First-principles data

TlPdRhF$_{6}$ (thallium palladium rhodium fluoride) (P312) by DFT (r2SCAN) => formation enthalpy -1.7 eV/atom
Hf$_{2}$Se$_{3}$S (P$\bar{3}$m1), T = 600 K by r²SCAN+rVV10 => a-axis lattice thermal conductivity 4.8 W/(m·K), lattice thermal conductivity along the b axis 4.8 W/(m·K), lattice thermal conductivity along [001] 1.1 W/(m·K)
Na4Pu3ZrS8 (R-3m) by DFT (r2SCAN) => zz component of the Zr electric-field-gradient tensor in its principal axis system -0.95 ×10²¹ V/m², η of the EFG at Zr 0.00, unsigned quadrupole coupling constant (QCC) of Zr 4.03 MHz, highest Zr NQR frequency 1.21 MHz
TlSiP (R3m) by DFT-PBEsol (remark: without LO-TO splitting) => highest-frequency Γ mode without LO–TO splitting 456 cm^-1
monolayer GeS on Ag(111) by r²SCAN+rVV10 => W$_{ad}$ (unrelaxed) 0.811 J/m2, vertical distance between the monolayer and the surface 2.618 Å, work function Φ of the contact 4.505 eV, vacuum-level shift ΔE$_{vac}$ upon sheet adsorption -0.254 eV
PbSe(111)/Bi$_{2}$GeTe$_{4}$(0001) by r²SCAN+rVV10 with HSE06 band edges => valence-band offset (PbSe minus Bi$_{2}$GeTe$_{4}$) 0.927 eV, conduction-band offset (PbSe minus Bi$_{2}$GeTe$_{4}$) 0.895 eV
Mg5Pd4Pt (P4/mmm), +3.38% shear strain between [100] and [001] by N12-SX (remark: doubtful) => electronic DOS in a window of about ±0.2 eV centered on the Fermi energy 0.209 states/eV per atom
VNi6Pt2 (C2/m) by DFT (r2SCAN) => slope of ln(magnetic moment) vs. ln(volume) 2.26, modulus of hydrostatic compression 226 GPa
La$_{2}$Rh$_{4}$GeAs$_{3}$ (P$\bar{4}$m2) by DFT (r2SCAN) => magnetisation μ$_{0M}$ 0.043 T, Fermi-level spin polarization 22 %
C$_{28}$H$_{38}$Cl$_{2}$Cu$_{2}$N$_{2}$P$_{2}$PtS$_{2}$ (P$\bar{1}$) by r²SCAN+rVV10 => zz component of the N electric-field-gradient tensor in its principal axis system -7.77 ×10²¹ V/m², η of the EFG at N 0.02, unsigned quadrupole coupling constant (QCC) of N 3.84 MHz, highest N NQR frequency 2.90 MHz, zz component of the Cu electric-field-gradient tensor in its principal axis system -6.21 ×10²¹ V/m², η of the EFG at Cu 0.93
RbS$_{3}$ (rubidium sulfide) (P$\bar{1}$) by r²SCAN+rVV10 => energy above hull (E$_{hull}$) 38 meV atom⁻¹, E$_{coh}$ per atom 3.12 eV/atom, crystallographic density D$_{x}$ 2.51 g/cm^3
(1 1 1) low cordierite Mg$_{2}$Al$_{4}$Si$_{5}$O$_{18}$ surface, outermost layer a half-occupied layer of O, subsurface MgO by DFT (r2SCAN) => occupied surface-state energy relative to the VBM 2.11 eV, energy of the lowest unoccupied surface state below the CBM 1.14 eV, direction-averaged surface stress (tensile positive) 1.8 N/m